Computed values

KTbS2 [R-3m], Tb on K's site, in the growth that favours it most by r2SCAN+rVV10 with HSE06 band edges (remark: further charges may be stable) -> E_form at the VBM (q = +2) -4.27 eV, E_form at the VBM (q = +1) -1.33 eV, E_form at the VBM (q = 0) 1.81 eV